First-principles data

formula & symmetry & case & method & remark & result & observed \\
\hline
AmSb & R-3m, no. 166 & - & DFT (PBEsol) & - & net magnetization 0.00 μB/atom & - \\
rock-salt EuTe & - & - & PBE+D3 & - & elastic stiffness coefficient c33 109 GPa; elastic stiffness coefficient c44 15.3 GPa; elastic stiffness coefficient c66 15.3 GPa & C44 16.3 GPa (77.6 K) \\
Sr2ScGaS5 & Cmc21 & Zr on Sc's site, in the growth that favours it most & r²SCAN with HSE06 band edges & further charges may be stable & formation energy in the +1 charge state with the Fermi level at the valence band maximum -1.99 eV; formation energy in the 0 charge state with the Fermi level at the valence band maximum 0.28 eV & - \\
KTl2USe4 & P2/m & - & r²SCAN+rVV10 & - & net magnetization 0.00 μB/atom & - \\